Computed values

[PET-OMat-S (machine-learned potential)] Co2PdSi6 [P-3m1]: cell volume V (Z = 1) = 124.7 Å³, volume per atom = 13.86 Å³
[SevenNet-l3i5 (machine-learned potential)] CoMgO2 [Pmmm, no. 47]: cell volume V = 39.02 Å³, number of atoms in the cell = 4
[PBE] Na4O3 [C2/m, no. 12]: cell volume V (Z = 2) = 197.4 Å³
[rev-vdW-DF2] InAlS3 [R3m]: cell volume V (hexagonal axes) = 331.9 Å³, number of formula units Z = 3